PET-OMAD-S (machine-learned potential) gives silver aluminum telluride (I$\bar{4}$2d) a bulk modulus of 47 GPa.

r2SCAN+rVV10 gives beta-dipotassium ditelluride an enthalpy of formation of -1.00 eV per atom.

r2SCAN+rVV10 gives HgSr$_{2}$As$_{2}$ (Pmmn) a V/N of 28.4 Å3/atom.

DFT-r2SCAN predicts that TiNi4Si (Cmmm) has a V/N of 11.9 Å3/atom.

r2SCAN+U predicts that Fe7MoO12 (C2/m) has a ρ of 5.10 g/cm^3 and a decomposition energy (negative if stable) of 60 meV atom⁻¹.

DFT-r2SCAN gives Ru$_{4}$CaSrAs$_{4}$ (Cmmm) a rigidity modulus of 47 GPa and a modulus of elasticity of 118 GPa.

DFT-PBE gives NpCsO$_{4}$ (P4/mmm) a calculated minimum vertical gap between the valence and conduction bands of 0.95 eV.

DFT-PBE predicts that Ta2C (Pnnm) has a ρ of 14.87 g/cm^3, a decomposition energy (negative if stable) of 36 meV atom⁻¹, an E$_{coh}$ of 8.62 eV per atom and a density of states at the Fermi energy of 0.27 per eV per atom. Experimentally, Ta2C (P-3m1) has a density of 15 g/cm³. Experimentally, Ta2C (hexagonal) has a cohesive energy of 8.58 eV per atom (atomization energy from thermochemical data at 298 K).